Computed values

Task: estimate the r2SCAN result for FeRu2P3 (iron ruthenium phosphide) (space group Pnma).
Answer: largest site-resolved magnetic moment 1.65 μB, magnetization 0.00 T, modulus of the electron spin polarization P(EF) 0.00 % and ferromagnetic stabilization energy relative to the lowest competing magnetic order -88 meV per magnetic atom

Q: What does r2SCAN give for LiMnOs3 intermetallic (space group C2/m)?
A: The largest site-resolved magnetic moment is 3.64 μB, the magnetization is 0.00 T, the modulus of the electron spin polarization P(EF) is 0.00 % and the ferromagnetic stabilization energy relative to the lowest competing magnetic order is -163 meV per magnetic atom.

Q: What does r2SCAN give for V2AgAl intermetallic (space group P4/mmm)?
A: The largest site-resolved magnetic moment is 1.75 μB, the magnetization is 0.00 T, the modulus of the electron spin polarization P(EF) is 0.00 % and the ferromagnetic stabilization energy relative to the lowest competing magnetic order is -238 meV per magnetic atom.

Task: estimate the HSE06 result for Li2VF6 (lithium vanadium fluoride) (space group P4_2/mnm).
Answer: largest site-resolved magnetic moment 0.77 μB, magnetization 0.12 T and ferromagnetic stabilization energy relative to the lowest competing magnetic order 0.0 meV per magnetic atom

Q: What does r2SCAN give for NaGdAg3Ir3(SO4)8 (space group C2) (remark: the magnetic order is undecided)?
A: The largest site-resolved magnetic moment is 6.91 μB, the magnetization is 0.13 T and the ferromagnetic stabilization energy relative to the lowest competing magnetic order is 0.0 meV per magnetic atom.

Q: What does r2SCAN give for Gd12Al12O35 (gadolinium aluminum oxide) (space group P1) (remark: the magnetic order is undecided)?
A: The largest site-resolved magnetic moment is 6.88 μB, the magnetization is 0.00 T and the ferromagnetic stabilization energy relative to the lowest competing magnetic order is -3 meV per magnetic atom.

Q: What does r²SCAN+U give for AlMoO3 (space group P21/m)?
A: The largest site-resolved magnetic moment is 1.72 μB, the magnetization is 0.00 T and the ferromagnetic stabilization energy relative to the lowest competing magnetic order is -78 meV per magnetic atom.

Task: estimate the r2SCAN result for La3O4 (lanthanum oxide) (space group R-3m) (remark: the magnetic order is undecided).
Answer: largest site-resolved magnetic moment 0.08 μB, magnetization 0.04 T and modulus of the electron spin polarization P(EF) 17 %

Task: estimate the r2SCAN result for CoPt2 intermetallic (space group P6_3mc).
Answer: largest site-resolved magnetic moment 2.20 μB, magnetization 0.00 T, modulus of the electron spin polarization P(EF) 0.00 % and ferromagnetic stabilization energy relative to the lowest competing magnetic order -28 meV per magnetic atom

Task: estimate the r²SCAN+U result for BaFe2TiO6 (barium iron titanium oxide) (space group Cm) (remark: the magnetic order is undecided).
Answer: largest site-resolved magnetic moment 3.93 μB, magnetization 0.12 T and ferromagnetic stabilization energy relative to the lowest competing magnetic order -179 meV per magnetic atom

Q: What does r2SCAN give for MgHfMn2 intermetallic (space group P3)?
A: The largest site-resolved magnetic moment is 3.51 μB, the magnetization is 0.00 T and the modulus of the electron spin polarization P(EF) is 0.00 %.

Q: What does r2SCAN give for SrCuScF6 (strontium copper scandium fluoride) (space group P-1) (remark: the magnetic order is undecided)?
A: The largest site-resolved magnetic moment is 0.75 μB, the magnetization is 0.03 T, the modulus of the electron spin polarization P(EF) is 2 % and the ferromagnetic stabilization energy relative to the lowest competing magnetic order is 0.0 meV per magnetic atom.